Simulation summary

With AM05, we obtain for La2GaTe [Cmcm] a density of states within about 0.2 eV of the Fermi level of 0.780 states/eV per atom.
Calculations on Rb2K2PdO4 [C2/m] with r2SCAN yield an energy above hull of 36 meV/atom, a cohesive energy of 3.20 eV/atom and a density of 3.97 g/cm³.
Calculations on NbCoRuAl [F-43m] with r2SCAN yield a mean Bader charge (Nb) of 1.18 e, a mean Bader charge (Co) of -0.74 e, a mean Bader charge (Ru) of -2.12 e and a mean Bader charge (Al) of 1.68 e.
Calculations on a neutral C vacancy in Zr3C2S [P63/mmc] (48-atom cell, from the pure elements) with SevenNet-0 (machine-learned potential) yield a defect formation energy of 2.0 eV.
With r2SCAN+rVV10 with HSE06 band edges, we obtain for a RbYS2(11-20)/Si(100) junction, coincidence cell 2 a valence offset (film less substrate) of -2.38 eV and a conduction offset (film less substrate) of -0.274 eV.
With r2SCAN, we obtain for Sc2AgAu [P4/mmm] a bulk modulus of 103 GPa.
With r2SCAN+rVV10, we obtain for CrP2Se6 [R3] a log moment slope with log volume of 0.02 and a hydrostatic bulk modulus of 19.5 GPa.
Calculations on tellurium trioxide [R-3c] with a fit to the RPA's screening (on r2SCAN's bands) yield an inverse range of the screening of 1.44 Å⁻¹.